Calculated properties

Calculations on Ba5Pb3 (I4/mcm, tetragonal) (without spin polarization) with r2SCAN yield a density of 5.99 g/cm³, a cohesive energy of 3.07 eV/atom and a states at Fermi level of 0.21 per eV per atom. Calculations on PbSnS2 (Pmc21) with vdW-DF-cx yield a density of 6.59 g/cm³ and an energy above competing phases of 9 meV/atom. Measurements on PbSnS2 (teallite, GeS type, Pnma) find a density of 6.501 g/cm³ (298 K, X-ray diffraction).